crystal; space group; method; result
PaAl4; Cmmm; r2SCAN; volume of the conventional unit cell (Z = 4) 379.2 Å³
Cd8S7Se; P3m1; AM05; "volume of the unit cell 412.3 Å³; number of formula units Z 1"
In6Si5; R-3c; r²SCAN+D3(BJ)-ATM; "unit cell volume (hexagonal axes) 1559 Å³; number of atoms in the cell 66"
monoclinic hafnium oxide; P21/c; PET-OMat-S (machine-learned potential); volume of the conventional unit cell (12 atoms) 140.1 Å³
CaAlBSnO6; R3; PBEsol; "cell volume V (hexagonal axes) 353.8 Å³; number of formula units Z 3; volume per atom 11.79 Å³"
h-magnesium oxide; P63/mmc; PBE+D4; volume of the unit cell (Z = 2) 45.68 Å³
NiB8; C2/m; r2SCAN; unit cell volume (Z = 16) 1092 Å³
Ca2Ir3P; R-3m; r2SCAN; volume of the conventional unit cell (hexagonal axes, 18 atoms) 303.7 Å³
TaRu2Al; P4/mmm; PBE; "unit cell volume 59.22 Å³; number of atoms in the cell 4"
LiCa2NF2; Immm; r2SCAN; unit-cell volume (Z = 2) 172.3 Å³
InPb; C2/m; SevenNet-0 (machine-learned potential); "unit cell volume 120.6 Å³; number of formula units Z 2"
Sn2SeTe; P21/m; r²SCAN+rVV10; "cell volume 477.3 Å³; number of formula units Z 4"
Sr3ZnGa3; C2/m; r2SCAN; cell volume V (28 atoms) 776.2 Å³
CaFe4Al8; Fmm2; PBE; "cell volume V (Z = 4) 766.5 Å³; volume per atom 14.74 Å³"
Al2InGaO6; R3; PET-OMAD-S+D3(BJ) (machine-learned potential); volume of the conventional unit cell (hexagonal axes, 30 atoms) 286.7 Å³
V3SiN; Cmcm; r2SCAN; "conventional cell volume (20 atoms) 224.8 Å³; volume per atom 11.24 Å³"
Ruddlesden–Popper Sr3Ti2O7; I4/mmm; HSE06; "conventional cell volume (24 atoms) 307.4 Å³; volume per atom 12.81 Å³"
Cu2NiO3; P42/mmc; PBE; unit cell volume (12 atoms) 130.6 Å³
Au3Cd; Pm-3m; PET-OMAD-S (machine-learned potential); unit-cell volume (4 atoms) 69.82 Å³
Pt2Ga2Te5; P-3m1; r²SCAN+rVV10; "unit-cell volume (18 atoms) 486.4 Å³; volume per atom 27.02 Å³"
PdSeS; P213; r2SCAN; unit cell volume (Z = 4) 225.3 Å³
CdMnTe2; P-3m1; PET-OMat-S (machine-learned potential); unit cell volume (4 atoms) 107.1 Å³
ZrMoSi; Fmmm; vdW-DF3-opt2; "unit cell volume 391.1 Å³; number of atoms in the cell 24"
Rb2FeSe2; Ibam; HSE06; "unit cell volume 650.7 Å³; number of atoms in the cell 20"